{"formula": "NaZr2CH2", "sg": "P-3m1", "xc": "r2SCAN+rVV10", "volume of the unit cell (Z = 1) [Å³]": 83.22}
{"formula": "V3W4", "sg": "R-3", "xc": "PET-OMAD-S (machine-learned potential)", "cell volume V (hexagonal axes) [Å³]": 607.4, "number of formula units Z": 6}
{"formula": "Ta4Co6RhCu", "sg": "Cm", "xc": "DFT (PBEsol)", "conventional cell volume [Å³]": 305.4, "number of formula units Z": 2}
{"formula": "HfZrTiN3", "sg": "P3m1", "xc": "DFT (PBEsol)", "unit cell volume (Z = 1) [Å³]": 65.07}
{"formula": "cubic gallium antimonide", "xc": "PBE+D3", "unit-cell volume [Å³]": 239.3, "number of formula units Z": 4}
{"formula": "K2Sn2S5", "sg": "C2/c", "xc": "vdW-DF3-opt2", "volume of the conventional unit cell [Å³]": 941.4, "number of formula units Z": 4}
{"formula": "Ta2NbTe2Se4", "sg": "P3m1", "xc": "r2SCAN+rVV10", "unit cell volume [Å³]": 222.7, "number of formula units Z": 1}
{"formula": "Ti3In", "sg": "I4/mmm", "xc": "DFT-LDA", "unit-cell volume [Å³]": 134.4, "number of formula units Z": 2}
{"formula": "Ba2F5", "sg": "R-3m", "xc": "r2SCAN+rVV10", "volume of the unit cell (hexagonal axes) [Å³]": 741.7, "number of atoms in the cell": 42}
{"formula": "CaPdIn", "sg": "P-62m", "xc": "r2SCAN meta-GGA", "volume of the unit cell (Z = 3) [Å³]": 202.7, "volume per atom [Å³]": 22.52}
{"formula": "PbOsF6", "sg": "P-1", "xc": "r2SCAN meta-GGA", "unit cell volume [Å³]": 126.2, "number of formula units Z": 1, "volume per atom [Å³]": 15.77}
{"formula": "V3Ta2MoC6", "sg": "P4mm", "xc": "HSE12", "cell volume [Å³]": 117.8, "number of atoms in the cell": 12}
{"formula": "K5NaSe3", "sg": "P-62m", "xc": "PET-OMAD-S (machine-learned potential)", "conventional cell volume (Z = 1) [Å³]": 319.3, "volume per atom [Å³]": 35.48}
{"formula": "CaSn2Bi2", "sg": "Cmcm", "xc": "DFT (PBEsol)", "volume of the conventional unit cell (20 atoms) [Å³]": 568.6, "volume per atom [Å³]": 28.43}
{"formula": "Zr3NiIrAuZn3", "sg": "P-6", "xc": "r2SCAN meta-GGA", "cell volume (Z = 1) [Å³]": 151.9, "volume per atom [Å³]": 16.88}
{"formula": "Pd2Au2Al", "sg": "I4/mmm", "xc": "r2SCAN+SOC", "unit cell volume [Å³]": 155.3, "number of atoms in the cell": 10, "volume per atom [Å³]": 15.53}
{"formula": "half-Heusler ZrIrAs", "xc": "r2SCANh", "unit cell volume (Z = 4) [Å³]": 227.8}
{"formula": "ScAuGa", "sg": "P63mc", "xc": "revPBE", "unit cell volume (Z = 2) [Å³]": 114.7, "volume per atom [Å³]": 19.11}
{"formula": "Sc2AlAs3", "sg": "P-6m2", "xc": "DFT (PBEsol)", "volume of the unit cell (6 atoms) [Å³]": 118.5}
{"formula": "dittmarite-type NH4CoPO4·H2O", "xc": "r2SCAN+U+rVV10", "unit cell volume (Z = 2) [Å³]": 231.8}
{"formula": "Zr6Cu2PN", "sg": "C2/m", "xc": "r2SCAN meta-GGA", "volume of the unit cell [Å³]": 361.6, "number of atoms in the cell": 20, "volume per atom [Å³]": 18.08}
{"formula": "RbClO3", "sg": "R3m", "xc": "DFT (PBE)", "volume of the unit cell (hexagonal axes, Z = 3) [Å³]": 301.5}
{"formula": "Zn6Te5O", "sg": "Pm", "xc": "r2SCAN50+SOC", "unit cell volume [Å³]": 302.2, "number of formula units Z": 1, "volume per atom [Å³]": 25.19}
{"formula": "K2NaInI6", "sg": "R3", "xc": "r2SCAN+rVV10", "unit cell volume (hexagonal axes, Z = 3) [Å³]": 1211}